Computed values

Crystal; Space group; Theory; Mean longitudinal polar phonon [meV]
ZnAl2GeN4; I-42m; r²SCAN; 98
MgSb4Se7; P-3m1; r2SCAN+rVV10 and r2SCAN; 21
tetragonal LiAlO₂; I4₁/amd; r²SCAN; 94
monoclinic Cu₂HfTe₂S; C2/m; r²SCAN; 21
Ba2YScS5; Cmc21; r2SCAN+rVV10 and r2SCAN; 34
hexagonal W₃Se₂S₄; P6̄m2; r2SCAN+rVV10 and r2SCAN; 33
3R-MoTe₂; -; r2SCAN+rVV10 and r2SCAN; 31
orthorhombic Al₅Sb₃Te₃; Pmm2; r2SCAN+rVV10 and r2SCAN; 32
cubic Ba₆HfO₈; Fm3̄m; r²SCAN; 53
orthorhombic Cu₂SiS₃; Cmc2₁; r²SCAN; 51
triclinic AgCu₃In₄Te₈; P1; r2SCAN+rVV10 and r2SCAN; 20